Computed values

Within DFT-r2SCAN, NbAu (P4/mmm, no. 123) is found to have a states at the Fermi level per eV per atom of its element (Nb 4d) of 1.07 and a states at the Fermi level per eV per atom of its element (Au 5d) of 0.18.
Within DFT-r2SCAN, La2Ni8As (Amm2, no. 38) is found to have a states at the Fermi level per eV per atom of its element (La 5d) of 0.33, a states at the Fermi level per eV per atom of its element (La 4f) of 0.044, a states at the Fermi level per eV per atom of its element (Ni 3d) of 0.69, a states at the Fermi level per eV per atom of its element (As 4s) of 0.033 and a states at the Fermi level per eV per atom of its element (As 4p) of 0.29.